DFT results

HSE gives ZrVCu2Ge4 [P4mm] a volume of the conventional unit cell of 121.2 Å³ and a number of atoms in the cell of 8.

HSE06+D3 gives AgAuS [P2₁/m] a volume of the unit cell of 135.4 Å³ and a number of atoms in the cell of 6.

PET-OMat-S (machine-learned potential) gives Ba3GeBr2 [Immm] a cell volume of 488.4 Å³ and a number of atoms in the cell of 12.

r2SCAN+SOC predicts that ordered CaAl₁.₅Ga₂.₅ [Pm] has a unit cell volume of 200.4 Å³, a number of atoms in the cell of 10 and a volume per atom of 20.04 Å³.

HSE gives Ag₂PdS₂ [Cmc2₁] (remark: doubtful: it relaxed to a cell whose proportions differ from the given one's by over 8%) a volume of the unit cell of 394.0 Å³, a number of atoms in the cell of 20 and a volume per atom of 19.70 Å³.

r²SCAN gives LiSr3RhO6 [R-3c] a volume of the unit cell (hexagonal axes, 66 atoms) of 885.7 Å³.

r²SCAN gives BaFe₂N₄Sr₂ [Immm] a unit cell volume (Z = 2) of 337.1 Å³ and a volume per atom of 18.73 Å³.

r²SCAN gives InMg₅ [P4/mmm] a volume of the conventional unit cell of 136.6 Å³ and a number of formula units Z of 1.